Simulation summary

formula; symmetry; method; remark; result
Ta4CoNiAl6; #10; MACE-MPA-0 (machine-learned potential); -; "unit cell volume 177.5 Å³; number of formula units Z 1"
Li3Rh6SiGe2; #71; TM; doubtful: the cell isn't fully relaxed; unit cell volume (Z = 2) 294.0 Å³
Ra2BiPaO6; #12; r2SCAN; -; "cell volume (Z = 2) 360.6 Å³; volume per atom 18.03 Å³"
CaNi5; #191; PBE; -; "volume of the unit cell 83.05 Å³; number of atoms in the cell 6"
HfIrBe; P-62m; PBEsol; -; unit cell volume (Z = 3) 124.6 Å³
HfZrTa2Si2; #8; HSE06; -; volume of the conventional unit cell (12 atoms) 207.8 Å³
CoCu7; #10; PBEsol; -; "unit-cell volume (Z = 1) 89.67 Å³; volume per atom 11.21 Å³"
Al2SbBi; I-42d; PET-OMAD-S (machine-learned potential); -; "unit cell volume (16 atoms) 487.6 Å³; volume per atom 30.48 Å³"
CoPtGeSi; #31; PBEsol; -; "cell volume V (8 atoms) 111.0 Å³; volume per atom 13.88 Å³"
BaSrWMoO8; #82; PET-OMat-S (machine-learned potential); -; "cell volume V 394.4 Å³; number of formula units Z 2"
Mn2Sn3Si4; #139; r2SCAN; -; volume of the conventional unit cell (Z = 2) 315.5 Å³
LiRhTe2; P-3m1; r²SCAN+rVV10; -; "unit-cell volume 85.68 Å³; number of atoms in the cell 4; volume per atom 21.42 Å³"